DFT results

With r2SCAN+rVV10 with HSE06 band edges, we obtain for the F4̄3m NiMnSb(100)/Fd3̄m MgRh₂O₄(100) interface (remark: this method failed a lab check: a barrier's change between two metals on one substrate) an electron barrier of 1.34 eV and a hole barrier of 1.78 eV.
With r2SCAN+rVV10 with HSE06 band edges, we obtain for I41md NbAs(103) on P63/mmc BaAgP(11-20) (remark: this method failed a lab check: a barrier's change between two metals on one substrate) an electron barrier of 0.238 eV and a hole barrier of 0.497 eV.
Calculations on Ti₅Ge₃ on AlGaAs₂(001) with r2SCAN with HSE06 band edges (remark: this method failed a lab check: a barrier's change between two contacts on one III–V crystal; this method failed a lab check: a barrier's change between two nitrides or other such compounds on Si or Ge) yield an electron barrier of 0.809 eV and a hole barrier of 0.930 eV.
Calculations on TiPt₃ on aluminum nitride (0001̄) with r2SCAN with HSE06 band edges (remark: this method failed its lab check) yield an electron barrier of 2.59 eV and a hole barrier of 3.01 eV.